Task: estimate the r²SCAN result for Rh (P6_3/mmc, No. 194).
Answer: abs. cross section per particle volume (small sphere in water, 400–700 nm) 6.1 μm²/μm³ and abs. cross section per particle volume (small sphere in water, 700–1350 nm) 1.3 μm²/μm³